DFT results

| Formula | Space group | Functional | Result |
|---|---|---|---|
| rubidium chloride (RbCl₂) | I4/mmm, tetragonal | AM05 | cell volume (12 atoms) 426.9 Å³ |
| strontium hafnium oxide (SrHf₂O₅) | Immm, orthorhombic | DFT (r2SCAN) | cell volume (Z = 2) 209.0 Å³ |
| CuInOTe | P4/nmm, tetragonal | SevenNet-l3i5 (machine-learned potential) | cell volume 146.7 Å³; number of atoms in the cell 8 |
| Hf₅Hg intermetallic | P4/mmm, tetragonal | DFT (r2SCAN) | cell volume (6 atoms) 131.6 Å³ |